Task: estimate the r²SCAN result for Ni$_3$InGa$_2$ (P-6m2).
Answer: plasma energy ħω_p (r2SCAN) 5.35 eV, r2SCAN resistivity of a square wire of width 8 nm at 300 K 7.1 μΩ·cm, phonon-limited resistivity at 77 K from the Ziman formula (r2SCAN) 1.07 μΩ·cm, r2SCAN Drude scattering time τ at 300 K 23.0 fs, temperature coefficient of the phonon-limited resistivity at 300 K in r2SCAN 0.366 % per K and ratio of the resistivity along the least conductive direction to that along the most conductive 8.81